| Compound | Symmetry | System | Functional | Remark | Result |
|---|---|---|---|---|---|
| orthorhombic lanthanum yttrium oxide | - | started as Pnma | PBEsol | - | theoretical E$_{gap}$ 4.46 eV |
| MnBe$_5$ | No. 216 | - | r2SCAN | - | E$_f$ -0.07 eV atom⁻¹ |
| YRh2B2 | I4/mmm | - | PBE | - | E$_f$ -0.68 eV atom⁻¹ |
| body-centered tetragonal indium | - | +0.5% biaxial strain in the (110) plane | PET-OMAD-S (machine-learned potential) | doubtful | total energy per atom referenced to zero strain 0.017 meV per atom; mean in-plane normal stress in the tension-positive convention 0.024 GPa |